crystal & space group & case & functional & remark & result \\
\hline
orthorhombic Mo2Mn4Ga3C3 & Cmcm & - & DFT (r2SCAN) & - & maximum magnetic moment on an individual atom 2.81 Bohr magnetons; volume magnetization μ_0M 0.90 T; abs((N_↑ − N_↓)/(N_↑ + N_↓)) at E_F 20 %; energetic preference for ferromagnetism over the lowest-lying alternative ordering 29.3 meV per magnetic atom \\
monoclinic Au3Ge4 & C2/m & - & DFT (r2SCAN) & - & ħω_p (intraband, unscreened) 5.52 eV; minimum unscreened plasma energy over polarizations 5.07 eV; first (lowest) plasmon energy 13.97 eV; LSPR quality factor −ε′/ε″ (λ = 633 nm) 0.60; percentage of solar radiation absorbed by an opaque slab 29 %; visible light transmission (VLT) through a 10 nm film 17 % \\
monoclinic HgZn2In4Se9 & C2 & - & r2SCAN+rVV10 & - & mean atomic volume 27 Å³/atom \\
triclinic C10H11CdNO8 & P-1 & - & r2SCAN+rVV10 & - & C11 24.3 GPa; C12 22.1 GPa; C13 24.6 GPa; C22 58.7 GPa; C23 22.2 GPa; C33 44.4 GPa \\
monoclinic BaCo3O6 & C2/m & - & r2SCAN+U shifted to the HSE06 gap & - & direct-transition absorption onset at α = 1 × 10⁴ cm⁻¹ 2.76 eV; theoretical optical absorption onset relative to E_g 0.05 eV; direct-transition absorption onset at α = 10 × 10⁴ cm⁻¹ 2.96 eV; optical absorption coefficient for vertical transitions at a wavelength of 589 nm 0.00 per μm; ideal solar cell efficiency for a 0.5 μm thick absorber with direct absorption only 7.5 % \\
orthorhombic NaBaAs2 & Pnma & - & r2SCAN+rVV10 & - & mean Bader charge on sodium atoms 0.80 e; mean Bader charge on barium atoms 1.30 e; mean Bader charge on arsenic atoms -1.05 e \\
tetragonal SrZnAsF & P4/nmm & - & DFT (r2SCAN) & - & conduction-band effective mass parallel to the ab plane 0.17 m_e; conduction-band effective mass along c 2.6 m_e \\
tetragonal Pb4ZrTi3O12 & I4mm & vacancy on the Zr sublattice & r2SCAN with HSE06 band edges & further charges may be stable & transition level (-4/0) above E_v 0.50 eV; transition level (-4/0) below E_c 2.83 eV \\
orthorhombic BaAg3Ga & Imma & - & DFT (r2SCAN) & - & Ba 5p orbital occupancy per atom 6.0; occupied Ba 5p band centre relative to E_F -14.28 eV; Ag 4d orbital occupancy per atom 9.8; occupied Ag 4d band centre relative to E_F -5.02 eV; Ga 4s orbital occupancy per atom 1.4; occupied Ga 4s band centre relative to E_F -6.68 eV \\
BaAg2GeS4 & I-42m & neutral Ba vacancy, Ba-rich & DFT (r2SCAN) & - & formation energy before geometry optimization 6.16 eV; change in net magnetic moment 0.0 Bohr magnetons \\
cubic Cu3Cr4O12 & Im-3 & - & hybrid DFT (HSE06) & - & largest absolute integrated magnetization in any Cr atomic sphere 1.91 Bohr magnetons; largest absolute integrated magnetization in any O atomic sphere 0.13 Bohr magnetons \\
amorphous Ge0.34Te0.24Se0.42 & - & - & r2SCAN+rVV10 & a learned potential made the glass & average BEC of Ge 2.33 e; average BEC of Se -1.50 e; average BEC of Te -0.64 e \\